{"compound": "BaMg3O4", "space_group": "P21/m, #11", "method": "r2SCAN meta-GGA", "formation enthalpy [eV atom⁻¹]": -2.86}
{"compound": "KLiThSe3", "space_group": "Cmcm, #63", "method": "r2SCAN+rVV10", "centroid of the occupied Se 4p PDOS (E_VBM = 0) [eV]": -1.18}
{"compound": "amorphous Si85C15 at 2.364 g/cm³", "method": "r2SCAN with HSE06's shift", "remark": "a learned potential made the glass; this method failed a lab check: refractive index", "n at 633 nm": 3.972}
{"compound": "calcium pentafluoroaluminate", "space_group": "Immm, #71", "method": "r2SCAN meta-GGA", "hole effective mass along the a axis [m_e]": 3.7, "hole effective mass along the c axis [m_e]": 16, "b-axis hole effective mass [m_e]": 39}
{"compound": "MnPt9Zn2", "space_group": "P4/mmm", "method": "r2SCAN meta-GGA", "incompressibility [GPa]": 232}
{"compound": "IrCu3Ag2", "space_group": "P-3m1, #164", "method": "r2SCAN meta-GGA", "lowest ω_opt(Γ) (< 0 if imaginary) [cm⁻¹]": 42.37}
{"compound": "LiTiCl4", "space_group": "P2/m, #10", "method": "r2SCAN+U+rVV10", "in-plane effective electron mass m*_e,∥ [m_e]": 11, "electron DOS effective mass [m_e]": 14, "conduction-band effective DOS at 300 K [per cm³]": 1.3e+21, "energy separation to the next conduction band of the same spin [eV]": 0.01, "m_h* [m_e]": 4.9, "hole mass m_h along the layers [m_e]": 3.3}
{"compound": "Sc3Rh2Sn", "space_group": "P4/mmm, #123", "method": "r2SCAN meta-GGA", "free-carrier plasma frequency [eV]": 3.51, "rms electron group velocity at E_F [×10⁵ m/s]": 4.85, "resistivity–mean free path product (ρλ) [×10⁻¹⁶ Ω m²]": 21.2, "minimum plasma frequency [eV]": 3.31, "largest principal plasma frequency [eV]": 3.87, "figure of merit ρλ along the optimal transport axis [×10⁻¹⁶ Ω m²]": 18.6}
{"compound": "Cmce Ta3I7(001) on I41/a SrZnF4(112)", "method": "r2SCAN+rVV10 with HSE06 band edges", "valence band step from SrZnF4 to Ta3I7 [eV]": 4.07, "conduction band step from SrZnF4 to Ta3I7 [eV]": -2.35}
{"compound": "HfPtAl2", "space_group": "Cmcm, #63", "method": "r2SCAN meta-GGA", "R at λ = 450 nm [%]": 53, "R at λ = 550 nm [%]": 54, "R at λ = 633 nm [%]": 56, "R at λ = 650 nm [%]": 56}
{"compound": "Ba12FeSi3S20", "space_group": "Pm, #6", "system": "at 600 K", "method": "r2SCAN+rVV10", "grain-interior phonon thermal conductivity parallel to a at 100 nm grain size [W/(m K)]": 0.53, "single-grain lattice thermal conductivity κ_l (b axis, 100 nm grain) [W/(m K)]": 0.60, "single-grain lattice thermal conductivity κ_l (c axis, 100 nm grain) [W/(m K)]": 0.50}
{"compound": "CsNaMgTe2", "space_group": "C2/m", "method": "r2SCAN+rVV10", "b-axis hole effective mass [m_e]": 0.60, "hole mass 10° off [10−1] [m_e]": 7.1, "hole mass 10° off [101] [m_e]": 11}
{"compound": "Y5Co2Pd", "space_group": "I4/mcm", "method": "r2SCAN meta-GGA", "volume scaling exponent of the magnetic moment": 2.56, "K [GPa]": 65.1}
{"compound": "Y5Rh2Te", "space_group": "I4/mcm", "method": "r2SCAN meta-GGA", "G-modulus [GPa]": 19.3, "E [GPa]": 52.6, "lateral contraction ratio ν": 0.36, "density [g/cc]": 6.36, "K [GPa]": 63.0, "universal anisotropy": 2.2}
{"compound": "Pnma NiSi(001) on P-4m2 InGaP2(100) [zincblende (110)]", "method": "r2SCAN+rVV10 with HSE06 band edges", "remark": "this method failed a lab check: a barrier's change between two metals on one substrate", "φ_Bn [eV]": 1.10, "φ_Bp [eV]": 0.682}
{"compound": "Hg2Al3", "space_group": "P-3m1, #164", "method": "r2SCAN+D3(BJ)+SOC", "V/N [Å³/atom]": 20.2}
{"compound": "C10H8N2S2", "space_group": "P21/c, #14", "method": "r2SCAN+rVV10", "electron occupation of the 3p subshell per sulfur atom": 3.9, "centroid of the occupied S 3p PDOS (E_VBM = 0) [eV]": -3.62}
{"compound": "manganese tris(metaphosphate)", "space_group": "Pccn, #56", "method": "r2SCAN+U", "formation enthalpy [eV atom⁻¹]": -2.35}
{"compound": "Mg4Pd4Pt5", "space_group": "I4/m, #87", "method": "r2SCAN meta-GGA", "mean imaginary dielectric constant ε₂ due to interband transitions at wavelengths of 800 to 2500 nm": 51}
{"compound": "BaCu3Ti4O12", "space_group": "Im-3, #204", "method": "r2SCAN meta-GGA", "elastic tensor component C11 [GPa]": 404, "elastic tensor component C12 [GPa]": 127, "elastic tensor component C44 [GPa]": 108}
{"compound": "C13H23BrO", "space_group": "P21, #4", "method": "r2SCAN+rVV10", "NN H–O separation [Å]": 0.97, "NN C–H separation [Å]": 1.09, "NN C–O separation [Å]": 1.43, "closest C–C contact distance [Å]": 1.51, "NN C–Br separation [Å]": 2.02}
{"compound": "MgTiCoIr", "space_group": "F-43m, #216", "method": "r2SCAN meta-GGA", "formation enthalpy [eV atom⁻¹]": -0.52}
{"compound": "KCd(CO3)F", "space_group": "P-6c2, #188", "method": "r2SCAN meta-GGA", "remark": "signs depend on the cell's orientation", "e22 coefficient [C m⁻²]": -0.15}
{"compound": "a-S0.56Ge0.28Se0.16", "method": "r2SCAN+rVV10", "remark": "a learned potential made the glass", "density [g/cc]": 2.88}